Calculated properties

orthorhombic MgGaON (Pca2_1) | r²SCAN | total spin moment 0.00 μB/formula unit
monoclinic Ba3CoO6 (C2/m) | optB86b-vdW (remark: another spin order may be lower) | total spin moment 3.0 μB/formula unit
cubic LiZrRhPb (F-43m) | r²SCAN | total spin moment 0.00 μB/formula unit
orthorhombic SrCa2Cu2ZnSi3 (Cmcm) | LDA | total spin moment 0.00 μB/formula unit
orthorhombic WAlB (Cmcm) | r2SCAN+rVV10 | total spin moment 0.00 μB/formula unit
tetragonal Sc3CoAg2 (P4/mmm) | PBEsol | total spin moment 0.41 μB/formula unit
Na2PdMnF7 (Imma) | r²SCAN (remark: another spin order may be lower) | total spin moment 3.26 μB/formula unit
V4CrCo3 (P4/mmm) | mBEEF (remark: another spin order may be lower) | total spin moment 5.24 μB/formula unit
tetragonal MnAuZn2 (P4/mmm) | LDA (VWN) (remark: another spin order may be lower) | total spin moment 2.60 μB/formula unit
cubic La3Ga3Mo2O12 (Ia-3d) | HSE06 | total spin moment 0.00 μB/formula unit
monoclinic ZnSbCl7 (P2_1) | r2SCAN+rVV10 | total spin moment 0.00 μB/formula unit
orthorhombic Cs4TlBi3 (Pmm2) | r²SCAN | total spin moment 0.00 μB/formula unit
hexagonal ZrBeP (P6_3/mmc) | r²SCAN | total spin moment 0.00 μB/formula unit
monoclinic BaFeCrF7 (C2) | r²SCAN | total spin moment 0.00 μB/formula unit
monoclinic Na2CuPdCl6 (P2_1/m) | r2SCAN+rVV10 | total spin moment 0.00 μB/formula unit
orthorhombic NaCa2ScO4 (Cmmm) | r²SCAN | total spin moment 0.00 μB/formula unit